First-principles data

Calculations on Ba$_{2}$Fe$_{2}$As$_{2}$N (space group No. 12) with r²SCAN yield an abs(C$_{Q}$) for N of 0.721 MHz and a highest N NQR frequency of 0.553 MHz.
With r²SCAN, we obtain for Sc$_{2}$Ru$_{5}$B$_{2}$Sb (space group No. 127) an abs(C$_{Q}$) for B of 0.089 MHz, a highest B NQR frequency of 0.045 MHz, a zz component of the Sb electric-field-gradient tensor in its principal axis system of 17.0 ×10²¹ V/m², an electric field gradient asymmetry η at the antimony nucleus of 0.00, an abs(C$_{Q}$) for Sb of 223 MHz and a highest Sb NQR frequency of 67.0 MHz.
Calculations on Rb2PaI2Cl4 (space group I4/mmm) with r2SCAN+rVV10 yield an abs(C$_{Q}$) for I of 90.4 MHz, a highest I NQR frequency of 27.1 MHz, a zz component of the Cl electric-field-gradient tensor in its principal axis system of -0.70 ×10²¹ V/m², an electric field gradient asymmetry η at the chlorine nucleus of 0.53, an abs(C$_{Q}$) for Cl of 1.37 MHz and a highest Cl NQR frequency of 0.718 MHz.
Calculations on NH$_{4}$AgBr$_{3}$ (space group No. 115) with r²SCAN yield an abs(C$_{Q}$) for H of 0.210 MHz and a highest H NQR frequency of 0.158 MHz.
With r2SCAN+rVV10, we obtain for C15H13IN2OS (space group P-1) an abs(C$_{Q}$) for S of 33.7 MHz, a highest S NQR frequency of 19.2 MHz, a zz component of the I electric-field-gradient tensor in its principal axis system of 109 ×10²¹ V/m², an electric field gradient asymmetry η at the iodine nucleus of 0.04, an abs(C$_{Q}$) for I of 1821 MHz and a highest I NQR frequency of 546 MHz.
Calculations on SrBiSe$_{2}$F (space group No. 129) with r2SCAN+rVV10 yield an abs(C$_{Q}$) for Bi of 479 MHz, a highest Bi NQR frequency of 79.9 MHz, a zz component of the F electric-field-gradient tensor in its principal axis system of 0.168 ×10²¹ V/m² and an electric field gradient asymmetry η at the fluorine nucleus of 0.00.
With r²SCAN, we obtain for Sr$_{2}$LaNbN$_{4}$ (space group No. 31) an abs(C$_{Q}$) for La of 32.7 MHz, a highest La NQR frequency of 6.39 MHz, a zz component of the Nb electric-field-gradient tensor in its principal axis system of 8.87 ×10²¹ V/m², an electric field gradient asymmetry η at the niobium nucleus of 0.33, an abs(C$_{Q}$) for Nb of 68.6 MHz and a highest Nb NQR frequency of 11.3 MHz.
With r²SCAN, we obtain for MnPtZn2 (space group Pmmn) an abs(C$_{Q}$) for Zn of 5.73 MHz and a highest Zn NQR frequency of 1.52 MHz.
Calculations on Zr$_{3}$Ti$_{3}$NiSb$_{2}$ (space group No. 189) with r²SCAN yield an abs(C$_{Q}$) for Ti of 6.88 MHz, a highest Ti NQR frequency of 1.42 MHz, a zz component of the Ni electric-field-gradient tensor in its principal axis system of 2.21 ×10²¹ V/m², an electric field gradient asymmetry η at the nickel nucleus of 0.43, an abs(C$_{Q}$) for Ni of 8.66 MHz and a highest Ni NQR frequency of 4.46 MHz.
Calculations on Ba3B2N4 (space group Immm) with r²SCAN yield an abs(C$_{Q}$) for N of 1.01 MHz and a highest N NQR frequency of 0.773 MHz.
With r²SCAN, we obtain for ZrNi$_{9}$Zn$_{2}$ (space group No. 123) an abs(C$_{Q}$) for Zn of 0.383 MHz and a highest Zn NQR frequency of 0.115 MHz.
With r2SCAN+rVV10, we obtain for C$_{40}$H$_{28}$N$_{2}$NiO$_{6}$ (space group No. 2) an abs(C$_{Q}$) for Ni of 7.54 MHz and a highest Ni NQR frequency of 3.93 MHz.